{"formula": "MgZn2O3", "sg": "P-3m1", "xc": "HSE", "formation energy per atom [eV/atom]": -1.87}
{"formula": "FrYTe2", "sg": "P63/mmc", "xc": "HSE", "formation energy per atom [eV/atom]": -1.58}
{"formula": "MgMnF4", "sg": "Cmmm", "xc": "r2SCAN+U", "formation energy per atom [eV/atom]": -3.39}
{"formula": "NiSb2Se4", "sg": "C2/m", "xc": "r2SCAN+rVV10", "formation energy per atom [eV/atom]": -0.30}
{"formula": "KInP2S7", "sg": "C2", "xc": "r2SCAN+rVV10", "formation energy per atom [eV/atom]": -0.64}
{"formula": "Mn7GaN2", "sg": "P4/mmm", "xc": "r²SCAN", "formation energy per atom [eV/atom]": -0.36}
{"formula": "half-Heusler GdPdBi", "xc": "DFT-LDA", "formation energy per atom [eV/atom]": -0.99}
{"formula": "Ti6Ge", "sg": "R-3m", "xc": "r²SCAN", "formation energy per atom [eV/atom]": -0.06}
{"formula": "SrMg2Al2N4", "sg": "Cm", "xc": "r²SCAN", "formation energy per atom [eV/atom]": -1.26}
{"formula": "Al2TaN3O", "sg": "Immm", "xc": "r²SCAN", "formation energy per atom [eV/atom]": -0.58}
{"formula": "VGaO3", "sg": "P63/mmc", "xc": "r2SCAN+rVV10", "remark": "doubtful: it includes the strain energy of another functional's geometry", "formation energy per atom [eV/atom]": -2.37}
{"formula": "Zr2MoAu", "sg": "Fm-3m", "xc": "r2SCAN-L", "formation energy per atom [eV/atom]": -0.23}
{"formula": "Cu2Nb2O7", "sg": "P-1", "xc": "r2SCAN+U", "formation energy per atom [eV/atom]": -2.14}
{"formula": "Li2LaYCu4P4", "sg": "P-3m1", "case": "2 + 2 superlattice", "xc": "GGA-PBEsol", "formation energy per atom [eV/atom]": -0.86}
{"formula": "K3AlO3", "sg": "C2/m", "xc": "r²SCAN", "formation energy per atom [eV/atom]": -2.17}
{"formula": "Sr4PtAu", "sg": "P4/mmm", "xc": "HSE", "remark": "doubtful: it includes the strain energy of another functional's geometry", "formation energy per atom [eV/atom]": -0.56}
{"formula": "Rb4LiMn3F12", "sg": "Im-3m", "xc": "r2SCAN+U", "formation energy per atom [eV/atom]": -3.02}
{"formula": "Zn6Mn5Ge3N14", "sg": "P3", "xc": "r²SCAN", "formation energy per atom [eV/atom]": -0.24}
{"formula": "Ca2Al3O6F", "sg": "P-1", "xc": "r²SCAN", "formation energy per atom [eV/atom]": -3.43}
{"formula": "MnIn12", "sg": "Im-3", "xc": "r²SCAN", "formation energy per atom [eV/atom]": 0.00}
{"formula": "NbPtS2Se2", "sg": "Pm", "xc": "PET-OMat-S (machine-learned potential)", "remark": "doubtful: it includes the strain energy of another functional's geometry", "formation energy per atom [eV/atom]": -0.55}
{"formula": "Sc3S4", "sg": "Cmmm", "xc": "HSE", "remark": "doubtful: it includes the strain energy of another functional's geometry", "formation energy per atom [eV/atom]": -2.14}
{"formula": "W5VN6", "sg": "P-6m2", "xc": "BEEF-vdW", "formation energy per atom [eV/atom]": -0.20}
{"formula": "Ba3TeSe2", "sg": "P-3m1", "xc": "r2SCAN+rVV10", "formation energy per atom [eV/atom]": -2.29}